Calculated properties

compound & space group & system & lab value & method & result \\
\hline
orthorhombic dichromium boride & - & (011) surface plane & Cr2B (Fddd): work function 2.46 eV (extrapolated to 0 K from linear high-temperature dependence) & r2SCAN & work function 4.0 eV \\
BGSe & Pc & (010) surface plane, outermost layer a half layer of Se, subsurface BaGaSe & - & r2SCAN+rVV10 & outer atoms move out from slab middle (Se) 0.02 Å \\
ZnPd$_{9}$Mn$_{2}$ & P4/mmm & - & - & r2SCAN & log moment slope with log volume 0.28; hydrostatic bulk modulus 164 GPa \\
Al$_{2}$SbO$_{6}$ & P4$_{2}$/mnm & - & - & r2SCAN & interband ε2 (3 eV) 0.53; interband ε2 (5 eV) 0.28 \\
Ir$_{3}$Ca$_{2}$As$_{4}$ & Fmmm & - & - & r2SCAN & formation energy -0.7 eV per atom \\
BiFe$_{6}$O$_{26}$P$_{6}$ & Pm & - & - & r2SCAN+U & electrons per atom (filled shells, P 3p) 1.0; band centre from the Fermi level (filled shells, P 3p) -5.29 eV; electrons per atom (filled shells, O 2p) 5.1; band centre from the Fermi level (filled shells, O 2p) -3.08 eV \\
GaCdSbS & R3m & electrons as charge carriers & - & HSE06 + SOC & Seebeck coefficient at 900 K (doping 1e+18 per cm³) -370 μV/K; Seebeck coefficient at 900 K (doping 1e+19 per cm³) -212 μV/K; Seebeck coefficient at 900 K (doping 1e+20 per cm³) -83 μV/K \\
Zr$_{3}$HfSe$_{6}$Te$_{2}$ & P3m1 & (0001) plane strained biaxially by +1.5%, remaining dimensions unchanged & - & HSE06+D3(BJ) & energy relative to the unstrained cell 4.312 meV/atom; mean in-plane stress, positive in tension 1.827 GPa \\